ZrSiO4 (space group I41/amd), Al on Si's site next to La on Zr's site
functional: PBE0
remark: Al_Si–La_Zr(+2) can rearrange into a lower defect; the host may rearrange around Al_Si–La_Zr(+2); the host may rearrange around Al_Si–La_Zr(+1)
transition level above valence band (+2/+1): 0.45 eV

tetragonal HfTi2V (space group P4/mmm)
functional: r2SCAN
unscreened plasma energy of free electrons: 3.65 eV
least unscreened plasma energy over polarisations: 3.31 eV
lowest plasmon: 8.97 eV
sunlight absorbed by an opaque piece: 44 %
daylight through a 10 nm film: 27 %
width of hyperbolic range: 0.00 eV